DFT results

Task: estimate the DD-r2SCANH with spin-orbit coupling result for La2Ac4O6Te3 (Fmmm).
Answer: calculated band gap 3.2 eV

Q: What does DFT-HSE06 give for LaCm(PO4)2 (I-4m2)?
A: The calculated band gap is 6.9 eV.

Task: estimate the r2SCAN+rVV10 result for barium nickel aluminum nitride (Ba2NiAlN3) (Pca2_1).
Answer: calculated band gap 0.9 eV

Q: What does DFT-HSE06 give for lanthanum palladium oxide (LaPd2O4) (I4_1/a)?
A: The calculated band gap is 0.0 eV.

Task: estimate the DFT-HSE06 result for HfAlCN (P3m1).
Answer: calculated band gap 0.6 eV

Task: estimate the r2SCAN+rVV10 result for La3In4Ge (I4/mcm).
Answer: calculated band gap 0.0 eV

Q: What does DFT-r2SCAN give for hafnium nitride (Hf3N) (P6_322)?
A: The calculated band gap is 0.0 eV.